DFT-LDA gives the KBiSTe(11-20) surface [R3m, rhombohedral] (t<sub>film</sub> = 6.4 Å) a surface ionisation energy of 4.34 eV.
r²SCAN predicts that the hafnium palladium arsenide HfPd<sub>5</sub>As [P4/mmm, tetragonal] has an ε<sub>1</sub> at 633 nm of 5.7 and an imaginary dielectric function ε<sub>2</sub>(633 nm) of 28.